Computed values

DFT (r2SCAN) run on HfPd₄Au₄ (1 1 0) in No. 139, 12.2 Å thick film finished: electronic DOS in a window of about ±0.2 eV centered on the Fermi energy = 0.268 states/eV per atom
MS-B86bl run on V₅Mo₃ in No. 123 finished: electronic DOS in a window of about ±0.2 eV centered on the Fermi energy = 1.065 states/eV per atom
DFT (r2SCAN) run on MnRhPtAl in No. 216 finished: electronic DOS in a window of about ±0.2 eV centered on the Fermi energy = 0.270 states/eV per atom, mean magnitude of the group velocity on the Fermi surface = 6.928 10⁵ m/s, near-E_F spin polarization = 42.51 %, largest atomic spin magnetic moment = 4.027 μB
DFT-PBEsol run on Hf₂GaN (112̄0) in No. 166, 7.9 Å thick film finished: electronic DOS in a window of about ±0.2 eV centered on the Fermi energy = 0.499 states/eV per atom
HSE12s+SOC run on Ta₆FeP₂ in No. 189, +3.38% [11̄00]/[112̄0] shear strain finished: electronic DOS in a window of about ±0.2 eV centered on the Fermi energy = 0.543 states/eV per atom, E_strain = 5.877 meV atom⁻¹, shear stress = 3.744 GPa
SG4 run on CuIn2SnBi in P3m1 finished: electronic DOS in a window of about ±0.2 eV centered on the Fermi energy = 0.513 states/eV per atom
vdW-DF3-opt2 run on ordered Ge₀.₅Si₂.₅C in No. 38, 4.5 GPa finished: electronic DOS in a window of about ±0.2 eV centered on the Fermi energy = 0.123 states/eV per atom
r2SCAN+SOC run on HfCu2Al in P63/mmc finished: electronic DOS in a window of about ±0.2 eV centered on the Fermi energy = 0.307 states/eV per atom